Calculated properties

Compound & Symmetry & System & Functional & Result \\
\hline
tetragonal FeCo$_5$Li$_2$ & I4/mmm, #139 & on the lattice of FeCo5Zn2 & GGA-PBEsol & average nearest-neighbor distance 2.404 Å; ⟨d⟩ from the Li site to its 14 NNs 2.628 Å \\
trigonal Li$_2$GaO$_2$F & P$\bar{3}$m1, #164 & on the lattice of Li2AlO2F & r²SCAN & average nearest-neighbor distance 1.959 Å; ⟨d⟩ from the Ga site to its 6 NNs 1.960 Å \\
(110)-oriented tetragonal Ta$_2$MoCo surface & P4/mmm, #123 & 4.5 Å film & r²SCAN & average nearest-neighbor distance 2.468 Å; distance between the top and bottom atomic planes of the slab 2.101 Å; minimum interatomic distance 2.426 Å \\
trigonal B$_4$N$_2$PAs & P3m1, #156 & +0.75% shear strain between [11-20] and [0001] & r²SCAN & average nearest-neighbor distance 1.710 Å; shortest As nearest-neighbour distance 1.914 Å; longest As–neighbour distance in the first coordination sphere 2.062 Å \\
orthorhombic Hf$_2$Nb$_3$MoN$_6$ & Amm2, #38 & -3% biaxial strain in the (001) plane, other dimensions held & r²SCAN & average nearest-neighbor distance 2.155 Å; shortest Hf nearest-neighbour distance 2.187 Å; longest Hf–neighbour distance in the first coordination sphere 2.259 Å \\
orthorhombic GaAlBP$_3$ & Imm2, #44 & on the lattice of InAlBP3 & r²SCAN & average nearest-neighbor distance 2.268 Å; ⟨d⟩ from the Ga site to its 4 NNs 2.380 Å \\
(001)-oriented tetragonal CoNi$_2$ surface & I4$_1$/amd, #141 & 20.7 Å film & r²SCAN & average nearest-neighbor distance 2.427 Å; distance between the top and bottom atomic planes of the slab 18.88 Å; minimum interatomic distance 2.409 Å \\
(10$\bar{1}$0)-oriented wurtzite boron phosphide surface & - & 11.0 Å film & r²SCAN & average nearest-neighbor distance 1.914 Å; distance between the top and bottom atomic planes of the slab 9.219 Å; minimum interatomic distance 1.823 Å \\